Calculated properties

Q: What does r2SCAN meta-GGA give for Y₂MnIr₃Ge₄ (P-4m2)?
A: The N(EF) is 0.51 per eV per atom.

Task: estimate the r2SCAN meta-GGA result for LiPd₃Ga (Cmcm).
Answer: N(EF) 0.25 per eV per atom

Q: What does r²SCAN+U give for Ca2Co2O5 (Pbcm)?
A: The N(EF) is 0.091 per eV per atom.

Q: What does r2SCAN meta-GGA give for Mg₄In₄Ga (I4/mmm)?
A: The N(EF) is 0.36 per eV per atom.

Task: estimate the r2SCAN meta-GGA result for MgPtGe (Pnma).
Answer: N(EF) 0.29 per eV per atom

Q: What does r2SCAN meta-GGA give for Rh₅Ga₄Sn (P4/mmm)?
A: The N(EF) is 0.30 per eV per atom.

Task: estimate the r2SCAN meta-GGA result for PdPt₆Zn (P4/mmm).
Answer: N(EF) 1.00 per eV per atom

Task: estimate the r2SCAN meta-GGA result for Sc₃TiIn₄ (P4/mmm).
Answer: N(EF) 0.46 per eV per atom

Task: estimate the r2SCAN meta-GGA result for GdNi₁₂B₆ (R-3m).
Answer: N(EF) 0.47 per eV per atom

Task: estimate the r2SCAN meta-GGA result for Zr₄TiSiSb₂ (I4/mcm).
Answer: N(EF) 0.68 per eV per atom

Q: What does r2SCAN meta-GGA give for Co₂RhSe₄ (P-1)?
A: The N(EF) is 0.35 per eV per atom.

Q: What does r2SCAN meta-GGA give for La₃Au₂Sn₂ (C2/m)?
A: The N(EF) is 0.79 per eV per atom.

Task: estimate the r2SCAN meta-GGA result for Mg₆RhPd₅ (Cmmm).
Answer: N(EF) 0.31 per eV per atom

Q: What does r2SCAN meta-GGA give for Sr₃SnRuO₇ (I4mm)?
A: The N(EF) is 0.19 per eV per atom.

Q: What does r²SCAN+rVV10 give for Sr₃LaTe₄ (Cmmm)?
A: The N(EF) is 0.31 per eV per atom.

Q: What does r2SCAN meta-GGA give for V₂Co₂Rh (P4/mbm)?
A: The N(EF) is 0.66 per eV per atom.

Q: What does r2SCAN meta-GGA give for Ni₅Al₃Si₂ (Cmcm)?
A: The N(EF) is 0.33 per eV per atom.

Q: What does r2SCAN meta-GGA give for ordered AgTe₀.₂Se₀.₈ (P-1)?
A: The N(EF) is 0.12 per eV per atom.

Q: What does r2SCAN meta-GGA give for Ta₂Al₅Ge₅ (Cmcm)?
A: The N(EF) is 0.19 per eV per atom.

Q: What does r2SCAN meta-GGA give for Y₆AgZn₃ (P2₁/m)?
A: The N(EF) is 0.78 per eV per atom.

Task: estimate the r²SCAN+rVV10 result for Cs₂Ag₂Br₅ (P4/mmm).
Answer: N(EF) 0.22 per eV per atom

Q: What does r2SCAN meta-GGA give for TiV₂Al₄ (I4/mmm)?
A: The N(EF) is 0.38 per eV per atom.

Task: estimate the r2SCAN meta-GGA result for LaCoAl₄ (Pmma).
Answer: N(EF) 0.20 per eV per atom

Q: What does r2SCAN meta-GGA give for CrZr₂Se₄ (C2/m)?
A: The N(EF) is 0.34 per eV per atom.

Task: estimate the r2SCAN meta-GGA result for LaNiRhGaP (P4/nmm).
Answer: N(EF) 0.57 per eV per atom

Q: What does r2SCAN meta-GGA give for SrPt₂Ga (R-3m)?
A: The N(EF) is 0.38 per eV per atom.

Q: What does r2SCAN meta-GGA give for YScRh₄Ga₂ (P4/mmm)?
A: The N(EF) is 0.15 per eV per atom.

Task: estimate the r2SCAN meta-GGA result for Ti₅Co₄Au (P4/mmm).
Answer: N(EF) 0.64 per eV per atom

Task: estimate the r2SCAN meta-GGA result for TaVMn₂Fe₂Ge₂ (P-4m2).
Answer: N(EF) 0.56 per eV per atom

Task: estimate the r2SCAN meta-GGA result for Ca₂Zn₅In (Cmcm).
Answer: N(EF) 0.50 per eV per atom

Task: estimate the r2SCAN meta-GGA result for PrBC (P212121).
Answer: N(EF) 0.25 per eV per atom

Task: estimate the r²SCAN+rVV10 result for BaPdAuSb₂ (P2₁/m).
Answer: N(EF) 0.34 per eV per atom